First-principles data

Formula, Space group, Method, Result
AlCuNi2, Pmmm, r2SCAN, volume of the conventional unit cell 45.09 Å³; number of formula units Z 1; volume per atom 11.27 Å³
IrKS2, R-3m, MACE-MPA-0 (machine-learned potential), "volume of the conventional unit cell (hexagonal axes, Z = 3) 249.1 Å³; volume per atom 20.76 Å³"